Calculated properties

[r2SCAN] layered hexagonal MgMoN2: RMS displacement per Cartesian direction of N atoms at 0 K = 4.7 pm, RMS displacement per Cartesian direction of N atoms at 300 K = 5.5 pm, RMS displacement per Cartesian direction of Mg atoms at 0 K = 4.6 pm, RMS displacement per Cartesian direction of Mg atoms at 300 K = 5.9 pm, RMS displacement per Cartesian direction of Mo atoms at 0 K = 2.6 pm, RMS displacement per Cartesian direction of Mo atoms at 300 K = 3.8 pm
[r2SCAN] Ba2PdHfO6 in Fm-3m: RMS displacement per Cartesian direction of O atoms at 0 K = 5.7 pm, RMS displacement per Cartesian direction of O atoms at 300 K = 8.0 pm, RMS displacement per Cartesian direction of Pd atoms at 0 K = 2.7 pm, RMS displacement per Cartesian direction of Pd atoms at 300 K = 4.5 pm, RMS displacement per Cartesian direction of Ba atoms at 0 K = 3.4 pm, RMS displacement per Cartesian direction of Ba atoms at 300 K = 7.1 pm